We ran r2SCAN+rVV10 on Rb3VO2S2 (Fmm2, #42) and found that its enthalpy of formation is -1.89 eV/atom.

When Y3Au2Ge4 (C2/m, #12) is calculated with r²SCAN, the enthalpy of formation is -0.82 eV/atom.

We ran r²SCAN on Li4Ca3Ge2N6 (C2/m, #12) and found that its enthalpy of formation is -0.80 eV/atom.

We ran r²SCAN on SrNi3Zn9 (C2/m, #12) and found that its enthalpy of formation is -0.21 eV/atom.

When HfZrSn2O6 (R3, #146) is calculated with r2SCAN+rVV10, the enthalpy of formation is -2.73 eV/atom.

As measured, SrB6 (Pm-3m) has a formation enthalpy of -50.4 kcal/mol (298 K). When SrB6 (Pm-3m, #221) is calculated with GGA-PBEsol, the enthalpy of formation is -0.44 eV/atom.

When Cs2HgSn3Se8 (P2_12_12_1, #19) is calculated with r2SCANh, the enthalpy of formation is -0.75 eV/atom.

When Ga2AlB3 (P-1, #2) is calculated with r²SCAN, the enthalpy of formation is 0.06 eV/atom.

In experiments on KO2 (I4/mmm), the formation enthalpy is -285 kJ/mol (298 K). We ran r²SCAN on KO2 (P21/c) and found that its enthalpy of formation is -0.94 eV/atom.

When In2Ga3BAs6 (Pmm2, #25) is calculated with GGA-PBEsol, the enthalpy of formation is -0.09 eV/atom.

When Mg3Pt3Te4 (Cmmm, #65) (NSP calculation) is calculated with r²SCAN, the enthalpy of formation is -0.13 eV/atom.

When KNa3Zr2Se6 (C2/m, #12) is calculated with r2SCAN+rVV10, the enthalpy of formation is -1.53 eV/atom.